Calculated properties

Compound; Space group; Theory; Remark; Result
V3CoIr6; P21/m; DFT (r2SCAN); -; total spin moment 0.26 μB/formula unit
cubic chromic fluoride; #227; DFT (r2SCAN); -; magnetic moment 0.00 μB/formula unit
tetragonal B2N3Ni2Sm3; #139; DFT (r2SCAN); 4f moments left out; magnetic moment 0.00 μB/formula unit
rhombohedral tungsten(IV) sulfide; #160; HSE06+D3; -; net moment per formula unit 0.00 μB
tetragonal CoGaNi2; #123; r2SCAN+rVV10; -; net moment 2.19 μB/formula unit
monoclinic Cl8Co2SbTl; #12; r2SCAN+U+rVV10; -; magnetic moment per formula unit 0.00 μB
monoclinic As24ReSb7Te48; #8; r2SCAN+rVV10; the magnetic order is undecided; total spin moment 2.00 μB/formula unit
triclinic CoSiZn2; #1; DFT (r2SCAN); the magnetic order is undecided; total spin moment 0.07 μB/formula unit
tetragonal SeTa2; #129; vdW-DF3-opt2; -; total magnetic moment per formula unit 0.00 μB
SbTiO3; P4mm; DFT (LDA); not the ground state; net moment per formula unit 0.00 μB
trigonal As2Pt3Se9; #157; r2SCAN+D4; -; net moment m per formula unit 0.00 Bohr magnetons
tetragonal BiMn2Rh2Sb; #115; AM05; another spin order may be lower; total magnetic moment per formula unit 7.03 μB
monoclinic Eu4O4SSe; #12; hybrid DFT (HSE06); another spin order may be lower; magnetic moment per formula unit 24.0 μB
PuTa6Cl18; R-3; r2SCAN+U; -; magnetic moment 4.0 μB per formula unit
rhombohedral FeGaLa2O6; #155; hybrid DFT (HSE06); -; net moment per formula unit 0.00 μB
hexagonal Cl3N3Ni2Sc2; #187; PW91; another spin order may be lower; magnetic moment per formula unit 2.24 μB